Simulation summary

* BaCm(CO₃)₂F (R-3m, no. 166): r²SCAN nearest neighbours (C–O) 1.28 Å, nearest neighbours (Cm–F) 2.30 Å, nearest neighbours (Ba–O) 2.82 Å